DFT results

| Compound | Space group | System | Method | Result |
|---|---|---|---|---|
| NaInTe₂ | R3̄m | - | HSE | calculated minimum vertical gap between the valence and conduction bands 0.88 eV |
| BaC4O4 | C2/m | - | r2SCAN+rVV10 | magnetization M 0.00 μB per atom |
| Ca₃NbN₃ | Cmcm | - | HSE | calculated minimum vertical gap between the valence and conduction bands 1.20 eV |
| NaNCO | R3m | (0001) in-plane biaxial strain of -0.75% | mBJ | calculated band gap E_g 7.48 eV |